DFT results

| Crystal | Symmetry | Case | Method | Thermopower at 600 K for a doping level of 1e+18 cm⁻³ [μV K⁻¹] | Thermopower at 600 K for a doping level of 1e+19 cm⁻³ [μV K⁻¹] | Thermopower at 600 K for a doping level of 1e+20 cm⁻³ [μV K⁻¹] | Thermopower at 600 K for a doping level of 1e+21 cm⁻³ [μV K⁻¹] |
|---|---|---|---|---|---|---|---|
| triclinic C6H8AgIN2 | P-1, triclinic | hole transport | HSE06+SOC | 654 | 456 | 254 | 34 |